* Mo1 Sb2 Zr6 (P6̄2m, No. 189): r2SCAN abs(C_Q) for Sb 11.8 MHz, frequency of the uppermost Sb NQR line 3.53 MHz
* Fe14 Ge1 Ti1 (Cmmm, No. 65): r2SCAN abs(C_Q) for Ge 16.5 MHz, frequency of the uppermost Ge NQR line 2.54 MHz
* LiLa4CuO8 (Cmmm): r2SCAN abs(C_Q) for Cu 90.5 MHz, frequency of the uppermost Cu NQR line 45.3 MHz
* Rb1 Sc1 Se4 Si1 (P2₁/m, No. 11): r2SCAN+rVV10 abs(C_Q) for Sc 16.5 MHz, frequency of the uppermost Sc NQR line 3.32 MHz, V_zz(Si) 0.94 ×10²¹ V/m², η of the EFG at Si 0.84
* LuTaO4 (P21/c): r2SCAN abs(C_Q) for Ta 853 MHz, frequency of the uppermost Ta NQR line 165 MHz
* TiRuPtGa (I-4m2): r2SCAN abs(C_Q) for Ru 53.0 MHz, frequency of the uppermost Ru NQR line 15.9 MHz, V_zz(Ga) 0.45 ×10²¹ V/m², η of the EFG at Ga 0.00, abs(C_Q) for Ga 1.87 MHz, frequency of the uppermost Ga NQR line 0.936 MHz
* Al1 Sr5 Zn2 (I4/mcm, No. 140): r2SCAN abs(C_Q) for Al 2.42 MHz, frequency of the uppermost Al NQR line 0.726 MHz
* As1 Cr1 O6 Zn1 (P4₂nm, No. 102): r2SCAN+U abs(C_Q) for Cr 19.1 MHz, frequency of the uppermost Cr NQR line 9.75 MHz, V_zz(As) -7.01 ×10²¹ V/m², η of the EFG at As 0.13, abs(C_Q) for As 52.7 MHz, frequency of the uppermost As NQR line 26.4 MHz
* C₄H₁₂BN (P1̄, No. 2): r2SCAN+rVV10 abs(C_Q) for N 1.98 MHz, frequency of the uppermost N NQR line 1.74 MHz
* Ca5In2Ga2 (Cmce): r2SCAN abs(C_Q) for Ga 36.7 MHz, frequency of the uppermost Ga NQR line 18.5 MHz
* B1 Mg1 Ru1 (Cmcm, No. 63): r2SCAN abs(C_Q) for Ru 51.9 MHz, frequency of the uppermost Ru NQR line 15.6 MHz, V_zz(B) 1.12 ×10²¹ V/m², η of the EFG at B 0.18, abs(C_Q) for B 1.10 MHz, frequency of the uppermost B NQR line 0.555 MHz
* HfTi2Ni9 (P4/mmm): r2SCAN abs(C_Q) for Ti 0.438 MHz, frequency of the uppermost Ti NQR line 0.094 MHz
* Ba2Cu6GaAl (R-3m): r2SCAN abs(C_Q) for Cu 15.7 MHz, frequency of the uppermost Cu NQR line 8.83 MHz, V_zz(Ga) -4.24 ×10²¹ V/m², η of the EFG at Ga 0.00, abs(C_Q) for Ga 17.5 MHz, frequency of the uppermost Ga NQR line 8.77 MHz
* Au7 Ca2 Mg1 (P4̄m2, No. 115): r2SCAN abs(C_Q) for Mg 3.63 MHz, frequency of the uppermost Mg NQR line 1.09 MHz
* At6 Cs2 Ta1 (I4/mmm, No. 139): r2SCAN+rVV10 abs(C_Q) for Ta 1647 MHz, frequency of the uppermost Ta NQR line 353 MHz
* B1 Ca1 Pd3 Pt1 (P6/mmm, No. 191): r2SCAN abs(C_Q) for B 0.548 MHz, frequency of the uppermost B NQR line 0.274 MHz
* Pd1 Sc1 (Pnma, No. 62): r2SCAN abs(C_Q) for Pd 127 MHz, frequency of the uppermost Pd NQR line 36.8 MHz
* V6AuSb (Pm-3): r2SCAN abs(C_Q) for Sb 30.2 MHz, frequency of the uppermost Sb NQR line 9.06 MHz
* B6 Cr1 Ti2 (P6/mmm, No. 191): r2SCAN abs(C_Q) for Cr 4.41 MHz, frequency of the uppermost Cr NQR line 2.21 MHz, V_zz(B) -0.42 ×10²¹ V/m², η of the EFG at B 0.92, abs(C_Q) for B 0.409 MHz, frequency of the uppermost B NQR line 0.231 MHz
* Ba1 Cr1 Li3 N3 (R3̄, No. 148): r2SCAN abs(C_Q) for Ba 81.4 MHz, frequency of the uppermost Ba NQR line 40.7 MHz, V_zz(Cr) 2.46 ×10²¹ V/m², η of the EFG at Cr 0.02, abs(C_Q) for Cr 8.92 MHz, frequency of the uppermost Cr NQR line 4.46 MHz
* Al1 In1 S4 Zn1 (I4̄, No. 82): r2SCAN abs(C_Q) for In 28.0 MHz, frequency of the uppermost In NQR line 4.66 MHz, V_zz(Al) 0.164 ×10²¹ V/m², η of the EFG at Al 0.00, abs(C_Q) for Al 0.581 MHz, frequency of the uppermost Al NQR line 0.174 MHz
* Co2 La2 Sn1 (Cmmm, No. 65): r2SCAN abs(C_Q) for Co 34.6 MHz, frequency of the uppermost Co NQR line 7.40 MHz, V_zz(Sn) 10.3 ×10²¹ V/m², η of the EFG at Sn 0.35
* In2 Ir1 Zr1 (Cmcm, No. 63): r2SCAN abs(C_Q) for In 191 MHz, frequency of the uppermost In NQR line 31.8 MHz
* Cu3 Mg1 Sb4 Sr2 (P4̄m2, No. 115): r2SCAN abs(C_Q) for Mg 1.63 MHz, frequency of the uppermost Mg NQR line 0.490 MHz